Calculated properties

IrCoSi [P4/nmm, No. 129] / r²SCAN (remark: doubtful: two programs disagree under PBEsol) / extinction coefficient at 589 nm 2.689